Computed values

crystal; space group; theory; result
YScSeS; Cm; DFT (r2SCAN); unit cell volume (Z = 6) 503.1 Å³
Ni(OH)2; P-3m1; DFT (r2SCAN); unit cell volume (5 atoms) 38.40 Å³